compound  space group  theory  cohesive energy E_coh from ACFDT-RPA [eV atom⁻¹]  RPA formation energy [eV atom⁻¹]
SrCd(CO3)2  R-3, rhombohedral  the RPA on formation and cohesion (on r2SCAN's orbitals)  5.10  -1.949
Pd6Au5Ge  Immm, orthorhombic  the RPA on formation and cohesion (on r2SCAN's orbitals)  3.70  -0.22